First-principles data

| compound | space group | case | method | remark | result |
|---|---|---|---|---|---|
| monoclinic Nb3 Ti1 | #10 | - | DFT-r2SCAN | - | density 7.63 g/cm³; energy above competing phases 21 meV/atom; cohesive energy 5.98 eV/atom; states at Fermi level 1.42 per eV per atom |
| orthorhombic Cu1 Hf1 Si1 | #62 | - | DFT-r2SCAN | - | density 9.98 g/cm³; energy above competing phases -37 meV/atom; cohesive energy 5.61 eV/atom; states at Fermi level 0.39 per eV per atom |
| rhombohedral As3 Ga3 Mg1 Te1 | #160 | - | r2SCAN+rVV10 | - | density 4.87 g/cm³; energy above competing phases 128 meV/atom; cohesive energy 3.28 eV/atom |
| orthorhombic Cu1 In5 Sr1 | #63 | - | DFT-r2SCAN | - | density 6.68 g/cm³; energy above competing phases 33 meV/atom; cohesive energy 2.81 eV/atom; states at Fermi level 0.31 per eV per atom |
| cubic Al4 Cu3 Ga3 | #229 | - | DFT-r2SCAN | - | density 5.38 g/cm³; energy above competing phases 141 meV/atom; cohesive energy 3.48 eV/atom; states at Fermi level 0.29 per eV per atom |
| orthorhombic As2 Ca2 P1 Sr1 | #38 | - | DFT-HSE06 | - | density 3.558 g/cm³; mean distance to the nearest neighbour 2.720 Å; lattice constant a 5.976 Å; lattice constant b 13.70 Å; lattice constant c 7.947 Å; mean distance from Ca to its 6 nearest neighbours 3.032 Å |
| trigonal Mg2 O5 Ta2 | #164 | - | DFT-r2SCAN | - | density 8.42 g/cm³; energy above competing phases 243 meV/atom; cohesive energy 6.31 eV/atom |
| half-Heusler MgPtSb | - | - | DFT-r2SCAN | - | density 9.11 g/cm³; energy above competing phases -100 meV/atom; cohesive energy 4.09 eV/atom; states at Fermi level 0.41 per eV per atom |
| a-Hf₀.₆Ti₀.₂₆Zr₀.₁₄O₂ | - | - | r2SCAN+rVV10 | a learned potential made the glass | density 7.366 g/cm³; Young's modulus 137.214 GPa; mean coordination of the cations 6.120; mean bond length 2.062 Å; formation energy -3.601 eV/atom |
| a-Sn₀.₈In₀.₁₂W₀.₀₈O₂.₀₂ | - | - | r2SCAN+rVV10 | a learned potential made the glass | density 6.67 g/cm³ |
| AlSiTe | P-3m1 | - | DFT-r2SCAN | - | density 3.61 g/cm³; energy above competing phases 3 meV/atom; cohesive energy 3.82 eV/atom |
| Y2Pt4GaPb | P-3m1 | - | DFT-PBEsol | - | density 13.16 g/cm³; states at Fermi level 0.56 per eV per atom |
| ThRe2SiC | Pnma | no spin | DFT-r2SCAN | - | density 13.14 g/cm³; cohesive energy 7.20 eV/atom; states at Fermi level 0.384 per eV per atom |
| monoclinic Eu1 H6 N3 Rb1 | #15 | - | DFT-r2SCAN | - | density 3.37 g/cm³ |
| amorphous Hf90Mg10 oxynitride with 15% N | - | - | r2SCAN+rVV10 | a learned potential made the glass | density 9.203 g/cm³; Young's modulus 147.967 GPa; mean coordination of the cations 6.049; mean bond length 2.107 Å; formation energy -3.341 eV/atom |
| a-Ge₃₁Sb₃₇Se₃₂ | - | - | r2SCAN+rVV10 | a learned potential made the glass | density 5.35 g/cm³ |
| a-Hf₀.₇₅Si₀.₂₅OxNy (N/(N+O) = 0.5) | - | - | r2SCAN+rVV10 | a learned potential made the glass | density 8.41 g/cm³ |
| amorphous Hf34Al31Si29La6 oxynitride with 13% N | - | - | r2SCAN+rVV10 | a learned potential made the glass | density 5.52 g/cm³ |
| orthorhombic Ga4 In1 Zn2 | #71 | - | DFT-r2SCAN | - | density 6.79 g/cm³ |
| rhombohedral Cd1 Ga1 In1 O4 | #160 | - | DFT-r2SCAN | - | density 6.728 g/cm³; mean distance to the nearest neighbour 2.036 Å; lattice constant a 3.375 Å; lattice constant c 27.09 Å; mean distance from the Cd site to its 4 nearest neighbours 2.157 Å |
| trigonal Ba6 Pd1 Rb2 | #164 | - | optB86b-vdW | - | density 3.46 g/cm³; energy above competing phases 52 meV/atom; states at Fermi level 1.15 per eV per atom |
| amorphous Fe65P20Hf15 | - | - | DFT-r2SCAN | a learned potential made the glass | density 8.751 g/cm³; mean coordination 12.09; mean bond length 2.645 Å; formation energy -0.266 eV/atom |
| rhombohedral As1 In1 Se3 | #160 | - | r2SCAN+rVV10 | - | density 5.85 g/cm³; cohesive energy 3.14 eV/atom |
| CaCoₓMg₁₋ₓSi₂O₆ (x = 0.5) | #15 | random-alloy phase | r2SCAN+U | - | density 3.51 g/cm³; volume above Vegard's law 0.0 % |